formula	space group	method	result
Sb4O6I	C2/m	r²SCAN+rVV10	maximum ρλ over the transport axes 391 ×10⁻¹⁶ Ω m²
monoclinic Ca₃Ga₂Ge₄	C2/m	r2SCAN meta-GGA	maximum ρλ over the transport axes 491 ×10⁻¹⁶ Ω m²
tetragonal Fe₂NiB	I4̄	r2SCAN meta-GGA	maximum ρλ over the transport axes 18.1 ×10⁻¹⁶ Ω m²; transport spin polarization 73 %
Sc12MgAl3	P4/mmm	r2SCAN meta-GGA	maximum ρλ over the transport axes 33.8 ×10⁻¹⁶ Ω m²; transport spin polarization 9 %